Calculated properties

Formula; Space group; Theory; Result
Zr2Pt2GeSi; R3m; SevenNet-0 (machine-learned potential); "unit-cell volume (hexagonal axes) 353.7 Å³; number of formula units Z 3"
Sn3GeSi2; Imm2, #44; r2SCAN; "unit-cell volume 332.0 Å³; number of formula units Z 2"
RuV6Si; Pm-3, #200; r2SCAN; "unit-cell volume (Z = 1) 104.5 Å³; volume per atom 13.06 Å³"
Np3CaCs4O12; Im-3m, #229; r2SCAN+U; unit-cell volume (Z = 2) 676.4 Å³
GaIn3Se3; Pnnm, #58; r2SCAN; unit-cell volume (28 atoms) 778.1 Å³
Sn7Si5; P3m1, #156; PBEsol; unit-cell volume (12 atoms) 335.5 Å³
PtNbSi; Pnma, #62; PBEsol; "unit-cell volume (12 atoms) 179.7 Å³; volume per atom 14.98 Å³"
zirconium disulfide; P21/c, #14; PET-MAD-S 1.6+D3(BJ) (machine-learned potential); "unit-cell volume 246.1 Å³; number of formula units Z 4; volume per atom 20.51 Å³"
Zn2Pd; Fm-3m, #225; HSE06; "unit-cell volume 209.9 Å³; number of formula units Z 4; volume per atom 17.49 Å³"
WTi4Sc3N8; C2/m, #12; r2SCAN; "unit-cell volume 324.2 Å³; number of atoms in the cell 32"
ordered AgGaTe0.5Se1.5; Fmm2, #42; PET-MAD-S 1.6 (machine-learned potential); "unit-cell volume (32 atoms) 836.7 Å³; volume per atom 26.15 Å³"
rock-salt cadmium telluride; Fm-3m, #225; PBEsol; "unit-cell volume 216.3 Å³; number of atoms in the cell 8"
Co6WTi; P4/mmm, #123; EAM (force field); "unit-cell volume 99.90 Å³; number of formula units Z 1"
VBa3O5; P4/mmm, #123; r2SCAN+U; "unit-cell volume (Z = 1) 149.0 Å³; volume per atom 16.56 Å³"
Cu3InPd2; P4/mmm, #123; HSE06; unit-cell volume (Z = 1) 87.33 Å³
zinc-blende indium phosphide; F-43m, #216; GFN1-xTB (tight binding); "unit-cell volume 213.4 Å³; number of formula units Z 4"
Nb2Sn5; P4/mbm; r2SCAN+rVV10; "unit-cell volume 312.2 Å³; number of formula units Z 2"
ZnHg2MgTe4; I-4, #82; vdW-DF-C09; "unit-cell volume 514.9 Å³; number of formula units Z 2; volume per atom 32.18 Å³"
LaPtTl; P-62m; r2SCAN; "unit-cell volume 221.0 Å³; number of atoms in the cell 9; volume per atom 24.56 Å³"
famatinite Cu3SbS4; I-42m, #121; r2SCAN+D4; "unit-cell volume (Z = 2) 305.5 Å³; volume per atom 19.09 Å³"
α-titanium aluminum carbide 312; -; PBE; unit-cell volume (12 atoms) 153.1 Å³
half-Heusler NiYSb; -; PET-OMat-S (machine-learned potential); unit-cell volume (Z = 4) 256.6 Å³
PX-phase lead titanate; -; LDA; unit-cell volume (Z = 8) 556.5 Å³
Cu3AgSn2S4Se2; P1; PBEsol; "unit-cell volume 258.1 Å³; number of formula units Z 1"